Simulation summary

Within r²SCAN+rVV10 with HSE06 band edges, ScNiSb(110) with a RuSb2(010) overlayer is found to have a barrier height for holes going from RuSb2 to ScNiSb of -0.60 eV and a barrier height for electrons going from ScNiSb to RuSb2 of -0.43 eV. Within r²SCAN+rVV10 with HSE06 band edges, MgAl2O4(111) with a Ta2O5(100) overlayer is found to have a barrier height for holes going from Ta2O5 to MgAl2O4 of -1.02 eV and a barrier height for electrons going from MgAl2O4 to Ta2O5 of -3.61 eV. Within r²SCAN+rVV10 with HSE06 band edges, BiInO3(110) with a Sr3Sn2O7(100) overlayer is found to have a barrier height for holes going from Sr3Sn2O7 to BiInO3 of -0.939 eV and a barrier height for electrons going from BiInO3 to Sr3Sn2O7 of -0.648 eV. BeTe(100) with an InGaP2(001) [zincblende (100)] overlayer, lattice match 2 was studied in r²SCAN+rVV10 (remark: not checked against measurements), where its barrier height for holes going from InGaP2 to BeTe equals -0.48 eV and its barrier height for electrons going from BeTe to InGaP2 equals -1.13 eV. Nb2O5(001) with a BAs(110) overlayer was studied in r²SCAN+rVV10 with HSE06 band edges, where its barrier height for holes going from BAs to Nb2O5 equals 3.39 eV and its barrier height for electrons going from Nb2O5 to BAs equals 1.04 eV. Within r²SCAN+rVV10 with HSE06 band edges, Cs2S(001) with a KCl(100) overlayer is found to have a barrier height for holes going from KCl to Cs2S of -3.27 eV and a barrier height for electrons going from Cs2S to KCl of 0.103 eV. Mg3NF3(100) with a LiO(10-12) overlayer was studied in r²SCAN+rVV10 with HSE06 band edges, where its barrier height for holes going from LiO to Mg3NF3 equals -0.39 eV and its barrier height for electrons going from Mg3NF3 to LiO equals -1.51 eV. Within r²SCAN+rVV10 with HSE06 band edges, I-4 ZnGa2S4(100) on P21/m ZrS3(001) is found to have a barrier height for holes going from ZnGa2S4 to ZrS3 of -1.14 eV and a barrier height for electrons going from ZrS3 to ZnGa2S4 of 0.47 eV. Within r²SCAN+rVV10 with HSE06 band edges, SiS2(010) with a CaCO3(10-14) overlayer is found to have a barrier height for holes going from CaCO3 to SiS2 of -0.42 eV and a barrier height for electrons going from SiS2 to CaCO3 of 2.84 eV. Within r²SCAN+rVV10 with HSE06 band edges, Ca2Sn(100) with a BeSiN2(010) overlayer is found to have a barrier height for holes going from BeSiN2 to Ca2Sn of -3.62 eV and a barrier height for electrons going from Ca2Sn to BeSiN2 of 2.51 eV. Within r²SCAN+rVV10 with HSE06 band edges, BaSnO3(110) with a SrMg2Sb2(0001) overlayer is found to have a barrier height for holes going from SrMg2Sb2 to BaSnO3 of 3.01 eV and a barrier height for electrons going from BaSnO3 to SrMg2Sb2 of 1.72 eV. WSe2(0001) with a HgCdO2(010) overlayer was studied in r²SCAN+rVV10 with HSE06 band edges, where its barrier height for holes going from HgCdO2 to WSe2 equals -0.784 eV and its barrier height for electrons going from WSe2 to HgCdO2 equals -0.349 eV. PbSe(100) with a SnO(001) overlayer was studied in r²SCAN+rVV10 with HSE06 band edges, where its barrier height for holes going from SnO to PbSe equals 0.0286 eV. AlSb(110) with an AgGaTe2(110) overlayer was studied in HSE06 (remark: not checked against measurements), where its barrier height for holes going from AgGaTe2 to AlSb equals -0.21 eV and its barrier height for electrons going from AlSb to AgGaTe2 equals -0.69 eV. Within r²SCAN+rVV10 with HSE06 band edges, tetragonal ZrO2(001) with a LiF(100) overlayer is found to have a barrier height for holes going from LiF to ZrO2 of -1.70 eV and a barrier height for electrons going from ZrO2 to LiF of 4.45 eV. Within r²SCAN+rVV10 with HSE06 band edges, Te2O5(001) with a Rb2CaH4(001) overlayer is found to have a barrier height for holes going from Rb2CaH4 to Te2O5 of 0.736 eV and a barrier height for electrons going from Te2O5 to Rb2CaH4 of 1.83 eV. RbYS2(0001) with a LaNbO4(22-1) overlayer was studied in r²SCAN+rVV10 with HSE06 band edges, where its barrier height for holes going from LaNbO4 to RbYS2 equals -4.46 eV and its barrier height for electrons going from RbYS2 to LaNbO4 equals -2.42 eV. BAs(110) with an AlF3(01-12) overlayer was studied in r²SCAN+rVV10 with HSE06 band edges, where its barrier height for holes going from AlF3 to BAs equals -7.47 eV and its barrier height for electrons going from BAs to AlF3 equals 1.52 eV. Within r²SCAN+rVV10 with HSE06 band edges, Imma BaPbO3(001) on Pm-3m SrZrO3(110) is found to have a barrier height for holes going from BaPbO3 to SrZrO3 of 0.107 eV and a barrier height for electrons going from SrZrO3 to BaPbO3 of -4.22 eV. Within r²SCAN+rVV10 with HSE06 band edges, Fm-3m CaF2(110) on P63/m LaBr3(11-20), fit 2 is found to have a barrier height for holes going from CaF2 to LaBr3 of -1.13 eV and a barrier height for electrons going from LaBr3 to CaF2 of 3.96 eV. MgSiAs2(001) with an InGaAs2(001) [zincblende (100)] overlayer, lattice match 2 was studied in HSE06 (remark: not checked against measurements), where its barrier height for holes going from InGaAs2 to MgSiAs2 equals 0.44 eV and its barrier height for electrons going from MgSiAs2 to InGaAs2 equals -0.72 eV. Within r²SCAN+rVV10 with HSE06 band edges, Pnma Cs2S(101) on R-3m Bi2Se3(0001) is found to have a barrier height for holes going from Cs2S to Bi2Se3 of 0.770 eV and a barrier height for electrons going from Bi2Se3 to Cs2S of 3.77 eV. ZrOS(110) with an AlP(110) overlayer was studied in r²SCAN+rVV10 with HSE06 band edges, where its barrier height for holes going from AlP to ZrOS equals 1.26 eV and its barrier height for electrons going from ZrOS to AlP equals 0.0441 eV. KCl(110) with a BaSiN2(010) overlayer was studied in r²SCAN+rVV10 with HSE06 band edges, where its barrier height for holes going from BaSiN2 to KCl equals 4.40 eV and its barrier height for electrons going from KCl to BaSiN2 equals 1.94 eV.